Simulation summary

Li₃S₄Sb [Pmn2₁, No. 31] by r2SCAN → bulk modulus K 31 GPa
NbMoAs2 [Imm2], 1 + 1 superlattice by r2SCAN → bulk modulus K 184 GPa
AgSb₃Ti₅ [P6₃/mcm, No. 193] by r2SCAN → bulk modulus K 111 GPa
F₂₂O₂SnZr₆ [P6₃mc, No. 186] by r2SCAN → bulk modulus K 118 GPa
GaAlNSb [Pmn21] by MACE-MPA-0 (machine-learned potential) (remark: doubtful: it relaxed to a cell whose proportions differ from the given one's by over 8%) → bulk modulus K 40 GPa
B₂Ir₃Pr [P6/mmm, No. 191] by r2SCAN → bulk modulus K 230 GPa
AlFe₃Ni₄ [I4/mmm, No. 139] by r2SCAN → bulk modulus K 185 GPa
Zr5AuIn4 [P4/mmm] by r2SCAN → bulk modulus K 106 GPa